Calculated properties

At the r²SCAN level, monoclinic Li3ScBr6 in C2, monoclinic shows a unit cell volume (20 atoms) of 502.0 Å³. At the HSE06 level, Cs3K3Ge4O in P63mc shows a unit cell volume of 776.6 Å³, a number of atoms in the cell of 22 and a volume per atom of 35.30 Å³. According to MACE-MPA-0 (machine-learned potential), MgScRhZn in F-43m has a unit-cell volume of 270.9 Å³ and a number of formula units Z of 4. At the HSE06 level, cubic Ga7AlAs8 in F-43m, cubic shows a unit cell volume of 1467 Å³ and a number of atoms in the cell of 64.